Calculated properties

4H-silicon carbide in P6$_{3}$mc, complex of a Si-on-C antisite defect and a N interstitial defect (Si$_{C}$–N$_{i}$)
functional: r²SCAN
remark: Si_C–N_i can rearrange into a lower defect
metastable transition level ε(+2/+1) measured from the VBM: 0.62 eV

corundum (alumina), complex of Zn incorporated on the Al sublattice and a Cu interstitial defect (Zn$_{Al}$–Cu$_{i}$)
functional: r²SCAN
remark: Zn_Al–Cu_i can rearrange into a lower defect
metastable acceptor ionization energy (0/-1): 6.79 eV

low quartz (silica), complex of Ga incorporated on the Si sublattice and a Cu interstitial defect (Ga$_{Si}$–Cu$_{i}$)
functional: r²SCAN
remark: the host may rearrange around Ga_Si–Cu_i(-2)
metastable transition level ε(-1/-2) measured from the VBM: 5.02 eV

tetragonal germanium dioxide, complex of a vacant Ge site and a vacant O site (VGe–VO)
functional: r²SCAN
remark: the host may rearrange around v_Ge–v_O(+1); v_Ge–v_O can rearrange into a lower defect
metastable transition level ε(+1/0) measured from the VBM: 0.15 eV

monoclinic gallium oxide, complex of Ca incorporated on the Ga sublattice and N incorporated on the O sublattice (CaGa–NO)
functional: PBE0
remark: Ca_Ga–N_O(+1) has rearranged away from the named sites; the host may rearrange around Ca_Ga–N_O(+1)
metastable transition level ε(+1/0) measured from the VBM: 2.67 eV

monoclinic zirconia, complex of Al incorporated on the Zr sublattice and Ge incorporated on the Zr sublattice (AlZr–GeZr)
functional: HSE06
metastable transition level ε(-1/-2) measured from the VBM: 4.13 eV
metastable transition level ε(-1/-2) measured down from the CBM: 1.08 eV
metastable transition level ε(-2/-3) measured from the VBM: 3.54 eV
metastable transition level ε(-2/-3) measured down from the CBM: 1.67 eV

rutile titanium dioxide, complex of a vacant O site and a vacant Ti site (VO–VTi)
functional: HSE06
remark: sensitive to the host's soft mode; the host may rearrange around v_O–v_Ti(+1); the host may rearrange around v_O–v_Ti(0)
metastable transition level ε(+1/0) measured from the VBM: 1.59 eV
metastable donor ionization energy (+1/0): 1.79 eV

bixbyite indium oxide in Ia$\bar{3}$, complex of C incorporated on the O sublattice and Si incorporated on the In sublattice (CO–SiIn)
functional: HSE06
remark: C_O–Si_In(+5) has rearranged away from the named sites; C_O–Si_In(+5) may not be converged
metastable transition level ε(+6/+5) measured from the VBM: 0.40 eV
metastable transition level ε(+6/+5) measured down from the CBM: 2.20 eV

β-silicon nitride, complex of Hf incorporated on the Si sublattice and a Si-on-N antisite defect (HfSi–SiN)
functional: HSE06
remark: Hf_Si–Si_N(+3) may not be converged
metastable transition level ε(+3/+2) measured from the VBM: 1.82 eV
metastable transition level ε(+3/+2) measured down from the CBM: 3.95 eV

zinc selenide (ZnSe), complex of In incorporated on the Zn sublattice and a vacant Se site (InZn–VSe)
functional: HSE06
metastable transition level ε(+3/+2) measured from the VBM: 0.39 eV
metastable transition level ε(+3/+2) measured down from the CBM: 2.02 eV
metastable transition level ε(+2/+1) measured from the VBM: 0.22 eV
metastable transition level ε(+2/+1) measured down from the CBM: 2.20 eV
metastable transition level ε(+1/0) measured from the VBM: 2.14 eV
metastable donor ionization energy (+1/0): 0.27 eV

cuprite cuprous oxide, complex of Mg incorporated on the Cu sublattice and Mg incorporated on the Cu sublattice (MgCu–MgCu)
functional: r²SCAN
remark: the host may rearrange around Mg_Cu–Mg_Cu(0)
metastable transition level ε(+1/0) measured from the VBM: 0.06 eV

silicon (Si), complex of a substitutional As impurity and a Cl interstitial defect (As$_{Si}$–Cl$_{i}$)
functional: r²SCAN
metastable transition level ε(+2/+1) measured from the VBM: 0.32 eV
metastable transition level ε(+1/0) measured from the VBM: 0.15 eV

aluminum nitride (AlN), complex of B incorporated on the Al sublattice and Ge incorporated on the Al sublattice (BAl–GeAl)
functional: r²SCAN
metastable transition level ε(+1/0) measured from the VBM: 4.23 eV
metastable acceptor ionization energy (0/-1): 3.50 eV

gallium phosphide (GaP), complex of S incorporated on the P sublattice and a vacant P site (SP–VP)
functional: HSE06
remark: S_P–v_P can rearrange into a lower defect
metastable transition level ε(+2/+1) measured from the VBM: 0.90 eV
metastable transition level ε(+2/+1) measured down from the CBM: 1.33 eV